Calculated properties

Compound & Symmetry & Method & Result \\
\hline
Au$_2$Ba$_4$S$_8$Sr & I4/mmm, #139 & r²SCAN+D4 & conventional cell volume 806.4 Å³; number of atoms in the cell 30 \\
Dy3GaO6 & Cmc21 & r2SCAN & conventional cell volume 527.6 Å³; number of atoms in the cell 40 \\
In4Nb2VPO16 & Imm2 & r2SCAN & conventional cell volume (48 atoms) 661.4 Å³ \\
LaMg$_2$Pt & Cmcm, #63 & HSE06 & conventional cell volume 375.8 Å³; number of formula units Z 4 \\
BaGeMg$_3$N$_4$ & Cm, #8 & r2SCAN & conventional cell volume 245.9 Å³; number of atoms in the cell 18; volume per atom 13.66 Å³ \\
CuGaI$_4$ & I$\bar{4}$, #82 & PBE & conventional cell volume 497.4 Å³; number of atoms in the cell 12 \\
AgCuBi2O2S2 & P-4m2 & r²SCAN+D3(BJ) & conventional cell volume (8 atoms) 133.6 Å³; volume per atom 16.69 Å³ \\
Al$_2$GePd$_9$ & P$\bar{3}$m1, #164 & SevenNet-l3i5 (machine-learned potential) & conventional cell volume (Z = 1) 181.1 Å³ \\
CoNi2Al2 & R-3m & EAM (force field) & conventional cell volume (hexagonal axes, Z = 3) 181.4 Å³; volume per atom 12.09 Å³ \\
Ag$_9$NTe$_3$ & Pm$\bar{3}$m, #221 & WC & conventional cell volume (Z = 1) 266.2 Å³ \\
Cu$_8$Pd & I4/mmm, #139 & r2SCAN & conventional cell volume 213.5 Å³; number of atoms in the cell 18 \\
ErIr3B2 & P6/mmm & r2SCAN & conventional cell volume (6 atoms) 79.44 Å³ \\
Sb$_2$Zn & P4$_2$/mnm, #136 & r²SCAN+rVV10 & conventional cell volume (Z = 4) 405.2 Å³ \\
Ru2Ge3 & P-4c2 & revTPSS & conventional cell volume 300.6 Å³; number of formula units Z 4 \\
GeK$_2$PbSnTe$_4$ & Cm, #8 & PBEsol & conventional cell volume 599.9 Å³; number of atoms in the cell 18 \\
Al2NP & P-6m2 & rVV10 & conventional cell volume 70.51 Å³; number of formula units Z 1; volume per atom 17.63 Å³ \\